Simulation summary

According to PBE, InAsS$_{2}$ in P-6m2, no. 187 has a unit cell volume (4 atoms) of 95.45 Å³.

According to r2SCAN+rVV10, Li$_{2}$GeTe$_{3}$ in C2/m, no. 12 has a unit cell volume of 589.4 Å³ and a number of formula units Z of 4.

At the PBE level, TaSbSe5 in I4mm shows a unit cell volume of 678.1 Å³ and a number of formula units Z of 2.

At the SOGGA level, Sc$_{4}$SbTe$_{2}$Se in I4/mmm, no. 139 shows a unit cell volume (16 atoms) of 369.6 Å³ and a volume per atom of 23.10 Å³.

At the rVV10 level, ZrWS$_{4}$ in P-6m2, no. 187 shows a unit cell volume (6 atoms) of 122.3 Å³.

At the PBEsol level, CoAl$_{2}$Cu in P4/mmm, no. 123 shows a unit cell volume (Z = 1) of 48.24 Å³.

According to PET-OMat-S (machine-learned potential), CdZnS2 in Cm has a unit cell volume (16 atoms) of 367.8 Å³ and a volume per atom of 22.99 Å³.

According to BEEF-vdW, La$_{2}$CuLiSi$_{2}$ in Amm2, no. 38 has a unit cell volume (12 atoms) of 267.3 Å³.

According to r2SCAN+rVV10, MnGeTe$_{2}$ in P4/mmm, no. 123 has a unit cell volume of 100.7 Å³, a number of formula units Z of 1 and a volume per atom of 25.17 Å³.

At the r2SCAN level, Ba$_{4}$Sr$_{2}$Hf$_{4}$Nb$_{4}$O$_{19}$ in I4/mmm, no. 139 shows a unit cell volume of 947.8 Å³ and a number of formula units Z of 2.

At the r2SCAN level, YCo$_{2}$GeAs in Fmm2, no. 42 shows a unit cell volume (20 atoms) of 314.1 Å³ and a volume per atom of 15.71 Å³.

According to MACE-MPA-0 (machine-learned potential), Hf$_{6}$Ga$_{2}$C in P4/mmm, no. 123 has a unit cell volume of 167.0 Å³, a number of atoms in the cell of 9 and a volume per atom of 18.56 Å³.

According to PET-OMat-S (machine-learned potential), BaAg$_{2}$AlSe$_{4}$ in I222, no. 23 has a unit cell volume (16 atoms) of 427.0 Å³ and a volume per atom of 26.69 Å³.

At the PBEsol level, B2 IrAl in Pm-3m, no. 221 shows a unit cell volume of 26.72 Å³, a number of atoms in the cell of 2 and a volume per atom of 13.36 Å³.

According to TM, AlTe in Fm-3m has a unit cell volume of 190.5 Å³ and a number of atoms in the cell of 8.

According to PBEsol, Nb$_{3}$Ni in Pm-3m, no. 221 has a unit cell volume of 63.42 Å³ and a number of atoms in the cell of 4.